Simulation summary

## Sr2BiTaO6 (Pmm2)
PET-OMat-S (machine-learned potential) results
cell volume: 173.7 Å³
number of atoms in the cell: 10